Formula, Space group, Case, Method, Cubic forces at classical thermal displacements percent of harmonic, Four phonon percent of heat carrying phonons scattering, Tunnelling percent of conductivity
KSn2(PO4)3, R-3, at 600 K, DFT-r2SCAN, 18, 43, 61
Mg2NiWO6, R3, at 300 K, r2SCAN+U, 16, 5, 4
GdNbO6Sr2, P2_1/c, at 300 kelvin, DFT-r2SCAN, 15, 13, 20
Au2BaGeS4, C222_1, at 600 kelvin, DFT-r2SCAN, 27, 21, 25
barium indium tantalate, Fm-3m, at 300 kelvin, DFT-r2SCAN, 15, 14, 6
CoIn3, P42/mnm, at 300 K, DFT-r2SCAN, 19, 11, 11
Ba2Cu3O5, Cmmm, at 300 K, DFT-r2SCAN, 19, 6, 7
O8SnZr3, P-43m, at 300 kelvin, DFT-r2SCAN, 12, 11, 16
SrYAgTe3, P21/m, at 300 K, r2SCAN+rVV10, 22, 10, 13
MgO6RuSb, P4_2nm, at 300 kelvin, DFT-r2SCAN, 14, 3, 1
BaLaSi4N7, P63mc, at 300 K, DFT-r2SCAN, 13, 6, 10
InSbSe2, R-3m, at 300 kelvin, r2SCAN+rVV10, 27, 19, 20
F2O3SeZn2, Pnma, at 600 kelvin, DFT-r2SCAN, 23, 12, 33
Nb3Rh, Pm-3n, at 300 kelvin, DFT-r2SCAN, 10, 7, 1
PbO2, Pnma, at 300 K, DFT-r2SCAN, 16, 5, 8
fergusonite praseodymium orthoniobate, -, at 600 kelvin, DFT-r2SCAN, 20, 28, 31
AsMgSbSr2, Cmc2_1, at 600 kelvin, r2SCAN+rVV10, 26, 10, 10
BaO8P2Si, C2/m, at 300 kelvin, DFT-r2SCAN, 12, 11, 6
YSi3, I4/mmm, at 600 K, DFT-r2SCAN, 29, 12, 19
Ga2S2Se2Sr, Cccm, at 600 kelvin, r2SCAN+rVV10, 26, 12, 10
Ba2MoO5, Pna2_1, at 300 kelvin, DFT-r2SCAN, 16, 7, 27
Ba3BiNaO6, R-3c, at 600 kelvin, DFT-r2SCAN, 25, 12, 23
GeN4SnZn2, I-4, at 300 kelvin, DFT-r2SCAN, 15, 4, 0.00
stillwellite-type BGeO5Pr, P3_1, at 600 kelvin, DFT-r2SCAN, 19, 14, 33